First-principles data

CrAu<sub>2</sub> (No. 12) by r2SCAN (remark: metallic, and in good metals electrons carry most of the heat) -> bulk over shear modulus 3.36, longitudinal sound speed 3.55 km/s, transverse sound speed 1.64 km/s, mean sound speed 1.84 km/s, Debye temperature 215 K, minimum lattice thermal conductivity 0.58 W/(m K)
ScIr2Sn2 (Pmmn) by r2SCAN (remark: metallic, and in good metals electrons carry most of the heat) -> bulk over shear modulus 2.30, longitudinal sound speed 4.58 km/s, transverse sound speed 2.40 km/s, mean sound speed 2.69 km/s, Debye temperature 298 K, minimum lattice thermal conductivity 0.73 W/(m K)
HfNbSn (No. 139) by r2SCAN (remark: metallic, and in good metals electrons carry most of the heat) -> bulk over shear modulus 3.39, longitudinal sound speed 4.27 km/s, transverse sound speed 1.97 km/s, mean sound speed 2.22 km/s, Debye temperature 239 K, minimum lattice thermal conductivity 0.60 W/(m K)
Ti5TaN6 (C2/m) by r2SCAN (remark: metallic, and in good metals electrons carry most of the heat) -> bulk over shear modulus 1.58, longitudinal sound speed 8.81 km/s, transverse sound speed 5.16 km/s, mean sound speed 5.72 km/s, Debye temperature 799 K, minimum lattice thermal conductivity 2.3 W/(m K)
AuInSnSe<sub>3</sub> (No. 63) by r2SCAN+rVV10 -> bulk over shear modulus 2.15, longitudinal sound speed 3.22 km/s, transverse sound speed 1.72 km/s, mean sound speed 1.93 km/s, Debye temperature 196 K, minimum lattice thermal conductivity 0.43 W/(m K)
RuZn15 (P-6m2) by r2SCAN (remark: metallic, and in good metals electrons carry most of the heat) -> bulk over shear modulus 2.48, longitudinal sound speed 4.53 km/s, transverse sound speed 2.32 km/s, mean sound speed 2.60 km/s, Debye temperature 322 K, minimum lattice thermal conductivity 0.88 W/(m K)
YPd5P (P4/mmm) by r2SCAN (remark: metallic, and in good metals electrons carry most of the heat) -> bulk over shear modulus 3.30, longitudinal sound speed 4.76 km/s, transverse sound speed 2.21 km/s, mean sound speed 2.49 km/s, Debye temperature 293 K, minimum lattice thermal conductivity 0.80 W/(m K)
Ca<sub>3</sub>Pd<sub>7</sub>P<sub>2</sub> (No. 65) by r2SCAN (remark: metallic, and in good metals electrons carry most of the heat) -> bulk over shear modulus 3.18, longitudinal sound speed 4.60 km/s, transverse sound speed 2.16 km/s, mean sound speed 2.43 km/s, Debye temperature 277 K, minimum lattice thermal conductivity 0.72 W/(m K)
SrAg<sub>6</sub>Al<sub>4</sub> (No. 187) by r2SCAN (remark: metallic, and in good metals electrons carry most of the heat) -> bulk over shear modulus 2.96, longitudinal sound speed 4.17 km/s, transverse sound speed 2.01 km/s, mean sound speed 2.26 km/s, Debye temperature 252 K, minimum lattice thermal conductivity 0.64 W/(m K)
Ba<sub>2</sub>CdBi<sub>2</sub> (No. 36) by r2SCAN+rVV10 -> bulk over shear modulus 1.85, longitudinal sound speed 2.75 km/s, transverse sound speed 1.54 km/s, mean sound speed 1.72 km/s, Debye temperature 150 K, minimum lattice thermal conductivity 0.28 W/(m K)
C12H26Br2CaN6O8 (P-1) by r2SCAN+rVV10 -> bulk over shear modulus 2.09, longitudinal sound speed 4.00 km/s, transverse sound speed 2.17 km/s, mean sound speed 2.42 km/s, Debye temperature 337 K, minimum lattice thermal conductivity 1.0 W/(m K)
Ba<sub>2</sub>SrSnO (No. 74) by r2SCAN+rVV10 (remark: metallic, and in good metals electrons carry most of the heat) -> bulk over shear modulus 1.49, longitudinal sound speed 3.94 km/s, transverse sound speed 2.34 km/s, mean sound speed 2.59 km/s, Debye temperature 247 K, minimum lattice thermal conductivity 0.49 W/(m K)
C<sub>6</sub>H<sub>8</sub>O<sub>6</sub> (No. 4) by r2SCAN+rVV10 -> bulk over shear modulus 1.98, longitudinal sound speed 4.47 km/s, transverse sound speed 2.46 km/s, mean sound speed 2.74 km/s, Debye temperature 411 K, minimum lattice thermal conductivity 1.3 W/(m K)
Cs<sub>2</sub>TlVF<sub>6</sub> (No. 166) by r2SCAN+U -> bulk over shear modulus 2.70, longitudinal sound speed 3.36 km/s, transverse sound speed 1.67 km/s, mean sound speed 1.88 km/s, Debye temperature 207 K, minimum lattice thermal conductivity 0.51 W/(m K)
Rb<sub>2</sub>KPuO<sub>5</sub> (No. 71) by r2SCAN -> bulk over shear modulus 3.37, longitudinal sound speed 3.48 km/s, transverse sound speed 1.60 km/s, mean sound speed 1.81 km/s, Debye temperature 201 K, minimum lattice thermal conductivity 0.52 W/(m K)
CuCoSiS<sub>4</sub> (No. 74) by r2SCAN -> bulk over shear modulus 1.65, longitudinal sound speed 7.03 km/s, transverse sound speed 4.07 km/s, mean sound speed 4.52 km/s, Debye temperature 539 K, minimum lattice thermal conductivity 1.4 W/(m K)
La5Ni4 (C2/m) by r2SCAN (remark: metallic, and in good metals electrons carry most of the heat) -> bulk over shear modulus 2.89, longitudinal sound speed 2.92 km/s, transverse sound speed 1.42 km/s, mean sound speed 1.59 km/s, Debye temperature 163 K, minimum lattice thermal conductivity 0.38 W/(m K)
strontium scandate (No. 62) by r2SCAN -> bulk over shear modulus 1.72, longitudinal sound speed 7.74 km/s, transverse sound speed 4.43 km/s, mean sound speed 4.92 km/s, Debye temperature 632 K, minimum lattice thermal conductivity 1.7 W/(m K)
Sr<sub>3</sub>Co<sub>2</sub>TiO<sub>9</sub> (No. 5) by r2SCAN+U (remark: metallic, and in good metals electrons carry most of the heat) -> bulk over shear modulus 1.63, longitudinal sound speed 6.70 km/s, transverse sound speed 3.90 km/s, mean sound speed 4.32 km/s, Debye temperature 568 K, minimum lattice thermal conductivity 1.6 W/(m K)
Ba<sub>2</sub>Bi<sub>2</sub>Se<sub>5</sub> (No. 164) by r2SCAN+rVV10 -> bulk over shear modulus 1.80, longitudinal sound speed 3.20 km/s, transverse sound speed 1.81 km/s, mean sound speed 2.01 km/s, Debye temperature 189 K, minimum lattice thermal conductivity 0.38 W/(m K)
LaMgTe2 (Amm2) by r2SCAN+rVV10 (remark: metallic, and in good metals electrons carry most of the heat) -> bulk over shear modulus 1.82, longitudinal sound speed 3.73 km/s, transverse sound speed 2.10 km/s, mean sound speed 2.34 km/s, Debye temperature 223 K, minimum lattice thermal conductivity 0.45 W/(m K)
BaHfSi2O7 (C2) by r2SCAN -> bulk over shear modulus 2.17, longitudinal sound speed 6.36 km/s, transverse sound speed 3.39 km/s, mean sound speed 3.79 km/s, Debye temperature 476 K, minimum lattice thermal conductivity 1.3 W/(m K)
orthorhombic barium metaniobate (No. 20) by r2SCAN -> bulk over shear modulus 1.64, longitudinal sound speed 5.60 km/s, transverse sound speed 3.25 km/s, mean sound speed 3.61 km/s, Debye temperature 448 K, minimum lattice thermal conductivity 1.2 W/(m K)
IrO2F (Cc) by r2SCAN (remark: metallic, and in good metals electrons carry most of the heat) -> bulk over shear modulus 1.29, longitudinal sound speed 4.31 km/s, transverse sound speed 2.66 km/s, mean sound speed 2.94 km/s, Debye temperature 387 K, minimum lattice thermal conductivity 1.1 W/(m K)